Simulation summary

## ZrSeS₂ (Pm), nanosheet, 2-layer slab
PET-OMAD-S+D3(BJ) (machine-learned potential) results
cleavage energy: 0.59 J/m²